First-principles data

Compound	Space group	System	Theory	Result
Pnma Ir$_3$Si$_4$(100)/P4/nmm LaOF(001) interface	-	-	r2SCAN+rVV10	shortest distance across 1.74 Å; interface dipole 0.93 eV
Co1 Ga4 Sr1	Pmma	-	DFT-r2SCAN	calculated band gap 0.00 eV
Al1 Au6 Ga2	C2/m	-	DFT-r2SCAN	interband ε2 (3 eV) 8.0; interband ε2 (5 eV) 4.9
Fe1 Ga1 Ir1 Rh1	F$\bar{4}$3m	-	r2SCAN + SOC	orbital moments (spins along a, Fe) 0.063 μB; orbital moments (spins along a, Rh) 0.012 μB; orbital moments (spins along a, Ir) 0.062 μB
Fe1 Ni8 Si2	Immm	-	DFT-r2SCAN	electrons per atom (filled shells, Fe 3d) 6.5; band centre from the Fermi level (filled shells, Fe 3d) -3.62 eV; electrons per atom (filled shells, Ni 3d) 8.9; band centre from the Fermi level (filled shells, Ni 3d) -2.13 eV; electrons per atom (filled shells, Si 3p) 3.2; band centre from the Fermi level (filled shells, Si 3p) -4.84 eV
Al2 Cu1 P1 Se2	I$\bar{4}$m2	-	DFT-r2SCAN	volume 21.2 Å³/atom
C6H6N4O2	P-1	-	r2SCAN + SOC	valence spin splitting 0.00 meV; valence spin splitting coefficient α 0.00 eV Å; conduction spin splitting 0.00 meV; conduction spin splitting coefficient α 0.00 eV Å
B2 Fe1 Ni5 O10	Pmc2$_1$	-	r2SCAN+U shifted to the HSE06 gap	calculated onset above band gap 0.21 eV; onset of direct absorption at 10 per μm 1.68 eV; direct absorption at 589 nm 24 per μm; efficiency of an ideal solar cell 0.5 μm thick by direct absorption 25.9 %
Al1 Cs1 Te2	Immm	at p = 6 GPa	DFT-HSE06	calculated smallest direct gap 2.358 eV
Li1 Sb1 Sr1	P$\bar{6}$m2	-	DFT-r2SCAN	energy of formation -1.04 eV/atom
Fe2Cr(PO4)3	R-3c	-	r2SCAN+U	electrons per atom (filled shells, Fe 3d) 5.6; band centre from the valence band top (filled shells, Fe 3d) -5.49 eV; electrons per atom (filled shells, Cr 3d) 4.0; band centre from the valence band top (filled shells, Cr 3d) -2.37 eV; electrons per atom (filled shells, P 3p) 1.0; band centre from the valence band top (filled shells, P 3p) -5.21 eV
Co1 Mg30 O32 Ti1	P4/mmm	-	r2SCAN+U	energy above hull 40 meV/atom; density 3.74 g/cm³
Bi1 Nb1	Pmma	-	r2SCAN+rVV10	mean Bader basin volume (Nb) 17.7 Å³; mean Bader basin volume (Bi) 32.7 Å³
SrPt2AlSi	I-4m2	-	DFT-r2SCAN	permittivity at 633 nm (ε1) -15; permittivity at 633 nm (ε2) 15
Fd$\bar{3}$m Ge(100)/P2$_1$/c Ca$_3$WO$_6$(001) interface	-	-	r2SCAN+rVV10	work of separation 1.49 J/m²; shortest distance across 1.86 Å; interface dipole 2.35 eV
Mg1 Se3 Zr1	R3c	-	r2SCAN+rVV10	density 4.88 g/cm³; cohesive energy 4.62 eV/atom
Pt2 S3	R$\bar{3}$m	-	rev-vdW-DF2	energy of formation -0.37 eV/atom
RhSn2	Fm-3m	-	MS-B86bl	energy of formation -0.48 eV/atom
Pd1 Sn2 Y1	P4/nmm	-	DFT-r2SCAN	plasma frequency 4.87 eV; rms Fermi velocity 8.57 ×10⁵ m/s; resistivity times mean free path 18.7 ×10⁻¹⁶ Ω m²; lowest plasma frequency 1.11 eV; highest plasma frequency 5.92 eV; resistivity times mean free path along best axis 12.8 ×10⁻¹⁶ Ω m²
K2Ag4S3	C2/m	K vacancy, site 4i at 0.17 0 0.34, in the growth that favours it most	r2SCAN with HSE06 band edges	formation energy with Fermi level at valence band top (charge 0) 1.00 eV; formation energy with Fermi level at valence band top (charge -1) 1.03 eV
CaNiAl9	P63/mmc	-	DFT-r2SCAN	states at the Fermi level per eV per atom of its element (Ca 3d) 0.26; states at the Fermi level per eV per atom of its element (Ni 3d) 0.23; states at the Fermi level per eV per atom of its element (Al 3p) 0.19
Br5 Fr2 Mo1 O1	I4mm	-	DFT-PBEsol	lowest optical phonon at the zone centre (negative if imaginary) 10.35 cm⁻¹
RuI3	P-31m	-	rVV10	net moment 0.20 μB/atom
Al5AsSb4	I-4	at 0.5 GPa	M06-HF	calculated smallest direct gap 5.985 eV